DFT results

Within DFT-PBE, Zr2Al3C4 [P63/mmc] is found to have a total magnetic moment per formula unit of 0.00 μB. Tl3GdI6 [P21/c] was studied in DFT (r2SCAN) (remark: the magnetic order is undecided), where its total magnetic moment per formula unit equals 7.0 μB. Within PBE+U, BaLaNi3O7 [Cm] is found to have a total magnetic moment per formula unit of 0.00 μB. Within r2SCAN+rVV10, AgMg2InTe4 [I-42m] is found to have a total magnetic moment per formula unit of 0.00 μB. Within DFT-PBEsol, MnPt8 [I4/mmm] is found to have a total magnetic moment per formula unit of 4.49 μB. Within DFT-PBEsol, Fe2RuZn [Fm-3m] (remark: another spin order may be lower) is found to have a total magnetic moment per formula unit of 5.94 μB. tetragonal U3Si was studied in BEEF-vdW, where its total magnetic moment per formula unit equals 0.00 μB. Within DFT (r2SCAN), CaGe2O5 [P-1] is found to have a total magnetic moment per formula unit of 0.00 μB. Hf3Ta3Bi2 [R32] was studied in DFT (r2SCAN), where its total magnetic moment per formula unit equals 0.00 μB. InTe [P6_3/mmc] was studied in r2SCAN+rVV10, where its total magnetic moment per formula unit equals 0.00 μB. Within DFT (r2SCAN), NaHfOsH6 [F-43m] is found to have a total magnetic moment per formula unit of 0.78 μB. Within DFT (r2SCAN), Pd4TlAs2 [R-3m] is found to have a total magnetic moment per formula unit of 0.00 μB. Within r2SCAN+rVV10, Sr2GeVO6 [P-3m1] (remark: another spin order may be lower) is found to have a total magnetic moment per formula unit of 1.0 μB. K3P [P6_3cm] was studied in LAK, where its total magnetic moment per formula unit equals 0.00 μB. Within DFT-PBE, KMnF4 [R-3] is found to have a total magnetic moment per formula unit of 4.00 μB. Within DFT (r2SCAN), AlGe5 [Pmm2] is found to have a total magnetic moment per formula unit of 0.00 μB. Within DFT (r2SCAN), Pd5TlAs [P4/mmm] is found to have a total magnetic moment per formula unit of 0.00 μB. Within DFT-PBEsol, FeTaO4 [I-4m2] is found to have a total magnetic moment per formula unit of 0.00 μB. NiAs-type TiSe was studied in DFT (r2SCAN), where its total magnetic moment per formula unit equals 0.00 μB. Within r2SCAN+rVV10, Zr3O5(O2) [Immm] is found to have a total magnetic moment per formula unit of 0.00 μB. Within r2SCAN+rVV10, LiMgMnIn13GaAs16 [C2] is found to have a total magnetic moment per formula unit of 4.07 μB. Within DFT (LDA), Fe3Co4Si2 [P-3m1] (remark: another spin order may be lower) is found to have a total magnetic moment per formula unit of 11.37 μB. BaMn2P2 [I4/mmm] was studied in DFT (r2SCAN), where its total magnetic moment per formula unit equals 0.00 μB. TlPtUSe3 [Cmcm] was studied in r2SCAN+rVV10, where its total magnetic moment per formula unit equals 0.00 μB.